tetragonal MgZn4STe4 (I-4m2) by SevenNet-l3i5 (machine-learned potential) → conventional cell volume 569.7 Å³, number of formula units Z 2
tetragonal CoPd8 (I4/mmm) by EAM (force field) → cell volume 258.8 Å³, number of formula units Z 2
hexagonal LiY3GeS7 (P63) by r2SCAN meta-GGA → unit cell volume 489.4 Å³, number of atoms in the cell 24, volume per atom 20.39 Å³
rhombohedral BiSb3S6 (R3m) by DFT-LDA → volume of the unit cell (hexagonal axes, Z = 3) 699.7 Å³
tetragonal Cs2NaMnCl6 (I4/mmm) by r2SCAN+rVV10 → cell volume V (20 atoms) 540.4 Å³
tetragonal Co2NiCu2 (I4mm) by MACE-MPA-0 (machine-learned potential) → conventional cell volume (10 atoms) 113.9 Å³
monoclinic PdPt2AsTe (P21/m) by r2SCAN meta-GGA → volume of the conventional unit cell (10 atoms) 193.4 Å³, volume per atom 19.34 Å³
AlBN2 (P3m1) by r2SCAN+rVV10 → unit-cell volume 98.04 Å³, number of formula units Z 3